First-principles data

With Boltzmann equation in r2SCAN, we obtain for HgBe4Te2Se2 [P3m1] (temperature: 300) an orientation-averaged phonon thermal conductivity at room temperature from r²SCAN Boltzmann transport calculations of 10.99 W m⁻¹ K⁻¹, a r2SCAN phonon thermal conductivity κph in the direction of poorest heat conduction at room temperature of 3.76 W m⁻¹ K⁻¹, a ratio of the largest to the smallest principal lattice thermal conductivity at room temperature calculated with r2SCAN of 3.9, a mean fractional phonon linewidth ⟨Γ/ω⟩ at room temperature from r²SCAN of 0.9 % and a fractional contribution of intermode tunnelling to κph at room temperature from the phonon Boltzmann equation in r2SCAN of 0.62 %.
With r2SCAN+U, we obtain for V2Si4O11 [P-1] an O a-axis RMS displacement at 298 K of 0.092 Å, a r.m.s. amplitude of vibration of oxygen parallel to the b axis at 298 K of 0.091 Å and an rms displacement of O along c at 298 K of 0.090 Å.
Calculations on BaZn2Ge2 (barium zinc germanide) [P4/nmm, no. 129] with r²SCAN yield an imaginary part of the interband dielectric function at 3 eV of 19 and an imaginary part of the interband dielectric function at 5 eV of 7.4.
Calculations on Eu6NbO12 (europium niobium oxide) [R-3, no. 148] with r²SCAN yield a magnetic moment per atom of 1.84 Bohr magnetons per atom.
Calculations on La2Cu4ZnSn [P-3m1] with r²SCAN yield a hyperbolic spectral bandwidth Δ(ħω) of 0.00 eV and an interband ε2 averaged over 800–2500 nm of 33.
With SevenNet-l3i5 (machine-learned potential), we obtain for Sc3AgRh2Ge3 [Amm2] a mean atomic volume of 17.4 Å³ per atom.
With r²SCAN, we obtain for PdAg8Au3 intermetallic [P2/m, no. 10] a Vzz at the Pd nucleus of -1.34 ×10²¹ V/m², a quadrupole asymmetry parameter for palladium of 0.45, a Pd NQCC (absolute value) of 21.4 MHz and a highest Pd NQR frequency of 6.18 MHz.
Calculations on NiCs2P2S6 [P21/c, no. 14] with r2SCAN+rVV10 yield a magnetic moment per atom of 0.00 Bohr magnetons per atom.
With HISS, we obtain for a (001) film of calcium iridate (CaIrO3) (about 10 Å thick, with sulfur in place of the outermost oxygen) a largest single-site spin moment (m_max) of 0.614 μB.
With r2SCAN+U, we obtain for the (10-10) facet of Mn3Nb6O11 (manganese niobium oxide) [P-3m1, no. 164] (terminated by a half layer of O over MnO) a specific surface energy of 1.62 J m-2.
With HSE06, we obtain for AmCN2Cl [P21/m, no. 11] a theoretical minimum direct energy gap of 2.18 eV.
With r²SCAN, we obtain for RbKAu2F8 [I-4] a formation energy from the elements of -1.93 eV per atom.
With r²SCAN, we obtain for HfCoAl intermetallic [P-62m, no. 189] a Vzz at the Hf nucleus of 11.6 ×10²¹ V/m², a quadrupole asymmetry parameter for hafnium of 0.46, a Hf NQCC (absolute value) of 942 MHz, a highest Hf NQR frequency of 197 MHz, a Vzz at the Al nucleus of 1.07 ×10²¹ V/m² and a quadrupole asymmetry parameter for aluminum of 0.20.
With r2SCAN with HSE06 band edges, we obtain for substitutional chromium on the magnesium site (CrMg) in magnesium selenate (MgSeO4) [Cmcm, no. 63] (remark: further charges may be stable) a ZPL (h⁺ capture at q = 0) of 3.80 eV, an E_rel (h⁺ capture at q = 0) of 1.18 eV, a ⟨ħω⟩ (h⁺ capture, initial q = 0) of 70 meV, a S (Huang–Rhys, lower bound) for h⁺ capture at q = 0 of 16.7, a classical hole capture barrier (q = 0) of 1.46 eV and a free-to-bound emission peak (radiative hole capture, initial q = 0) of 2.62 eV.
Calculations on Zr4TiZn7 [P-1] with r²SCAN yield a magnetic moment per atom of 0.00 Bohr magnetons per atom.
Calculations on Mo in place of Pt at the interface of PtSi(001) on Si(001) (0.84×10¹⁴ per cm²) with r²SCAN (remark: the Fermi level reaches a band edge; an idealized interface; this method failed its lab check) yield an electron injection barrier at the contact of 0.67 eV and a hole Schottky barrier height of 0.11 eV.